{"compound": "Ti2Pd9Cu", "space_group": "P4/mmm", "method": "r2SCAN", "density of states at the Fermi level [per eV per atom]": 0.57}
{"compound": "MgTiZnGa", "space_group": "Pmmm", "method": "r2SCAN", "net magnetic moment μ [μB/atom]": 0.00}